DFT results

Pt₂HoGe (space group Pnma, no. 62) / DFT (PBE) (remark: 4f moments left out) / magnetic moment: 0.00 μB per formula unit